formula, space group, method, result
ScMgPtGa, F-43m, GGA-PBE, unit cell volume 270.4 Å³; number of atoms in the cell 16; volume per atom 16.90 Å³
Cr(NH2)2, C2/c, r²SCAN+rVV10, volume of the conventional unit cell 231.8 Å³; number of atoms in the cell 28; volume per atom 8.280 Å³
MgCuGe, P4/nmm, GGA-PBE, conventional cell volume 101.1 Å³; number of formula units Z 2
LaGa2Al2, Fmmm, LDA, unit-cell volume (20 atoms) 386.4 Å³
montroydite (HgO), -, rev-vdW-DF2, volume of the unit cell 135.6 Å³; number of formula units Z 4
KCdP, P63/mmc, GGA-PBEsol, unit cell volume 162.8 Å³; number of atoms in the cell 6; volume per atom 27.13 Å³
Sc4Bi3Se, Cmmm, PET-OMAD-S (machine-learned potential), conventional cell volume (Z = 2) 392.8 Å³
AuAg, C2/m, PET-MAD-S 1.6 (machine-learned potential), unit cell volume 70.44 Å³; number of atoms in the cell 4; volume per atom 17.61 Å³